We ran crystal optics for second-harmonic generation (r2SCAN+rVV10's bands, shifted to HSE06's gap) on triclinic Cs4Te3SeS2 [P1] (wavelength: 10600) and found that its walk-off angle along the optimal phase-matching direction at 10600 nm is 13.9 deg, its birefringence Δn at 10600 nm is 0.758 and its minimum phase-matchable second-harmonic wavelength λ_SH is 802 nm.